First-principles data

Task: estimate the r2SCAN+rVV10 result for Pmmn CuTe(001) on I4/mmm Ca4P2O(001).
Answer: shortest interfacial contact distance 3.30 Å and interface dipole Δ 1.15 eV

Task: estimate the r2SCAN+rVV10 result for Pmn21 WTe2(001) on F-43m BeS(110).
Answer: shortest interfacial contact distance 3.63 Å and interface dipole Δ -0.0284 eV